Calculated properties

[GGA-PBEsol] Hf₅Si₃N (P6₃/mcm): magnetic moment = 0.00 μB per formula unit
[PBEsol+U+SOC] plutonium(III) oxysulfide (P-3m1) (remark: other calculations of this phase find no net moment): magnetic moment = 9.14 μB per formula unit
[r²SCAN+rVV10] Ru4Co2PdNi (Amm2) (remark: another spin order may be lower): magnetic moment = 5.82 μB per formula unit
[r²SCAN+U] V₂UTlO₈ (P-3m1): magnetic moment = 1.00 μB per formula unit
[r²SCAN+rVV10] CuAu-I ordered GaInAs₂: magnetic moment = 0.00 μB per formula unit
[r²SCAN] V4Fe5Ga (P4/mmm): magnetic moment = 0.00 μB per formula unit
[TPSS] CoMoNb₂ (P4/mmm): magnetic moment = 1.24 μB per formula unit
[r²SCAN] Sc2Hf2B7H (R-3m): magnetic moment = 0.00 μB per formula unit